Simulation summary

## Ca3PdAl3Ge2 (space group P-62m)
r2SCAN results
V/N: 20 A^3/atom

## MnCuZn2 (space group Fm-3m)
r2SCAN results
L* value: 78
CIELAB a* (+ red, − green): 10
CIE 1976 b* coordinate: 28
CIELAB chroma: 30

## BaMgAg2Al (space group I-4m2)
HSE12 results
DOS within ~0.2 eV of EF: 0.380 states/eV per atom

## Co4Pd4PtNi4 (space group I4/m)
PBEsol+DMFT results
largest screened d-shell local moment in the paramagnetic phase: 1.636 μB
largest instantaneous d-shell magnetic moment: 1.891 μB

## AgC2S2O6F6 (space group P-1)
r2SCAN+rVV10 results
energy above the hull (EAH): 174 meV per atom
atomisation energy per atom: 4.16 eV per atom
mass per unit volume: 3.02 g cm⁻³

## Cu3PS4 (space group I-42m)
r2SCAN results
NN P–S separation: 2.09 Å
NN Cu–S separation: 2.27 Å

## Nb5Ga13 (space group Cmmm)
r2SCAN results
bulk modulus B0: 138 GPa

## BaPt2Ge (space group Pmmn)
r2SCAN results
unscreened Drude ħω_p: 3.86 eV
lowest bare plasma energy over all polarisations: 1.45 eV
lowest plasmon energy: 11.29 eV
−ε′/ε″ (633 nm): 0.21
total solar absorptance of an opaque surface: 48 %

## Ba2ScO3F (space group P4/nmm), on the lattice of Ba2YO3F
r2SCAN results
average nearest-neighbour interatomic distance: 2.323 Å
average distance from the Sc site to its 5 nearest neighbors: 2.154 Å

## Ti4MoCu3 (space group P4/mmm)
r2SCAN results
DOS within ~0.2 eV of EF: 0.784 states/eV per atom
spin polarisation of the electronic states near the Fermi level: 0.37 %
maximum site-projected spin moment: 0.758 μB

## Er2CuGe4O12 (space group P-1)
r2SCAN results
shear modulus μ: 45.8 GPa
elastic modulus (E): 120 GPa
Poisson ratio (ν): 0.31
mass per unit volume: 5.93 g cm⁻³
B: 93.4 GPa
universal elastic anisotropy index: 1.0

## Zn4SSe2Te (space group Pmm2), [100]–[010] shear strain: +3.6%
HSE06 results
lowest ω_opt(Γ) (< 0 if imaginary): 52.97 1/cm

## Rb3Sm2YO6 (space group C2/m)
r2SCAN results
V/N: 18 A^3/atom

## C15H14BrNO4 (space group P1)
r2SCAN+rVV10 results
electron effective mass m*: 6.30 m_e

## NbP2 (space group C2/m), +3.6% uniaxial strain along [010], other dimensions held
PET-OMat-S (machine-learned potential) results
E(ε) − E(0): 13.65 meV per atom
longitudinal stress in uniaxial tension (+) or compression (−): 6.975 GPa

## Ag2BC2 (space group I4/mmm)
HSE06 results
remark: without LO-TO splitting
highest-frequency Γ mode without LO–TO splitting: 1473 1/cm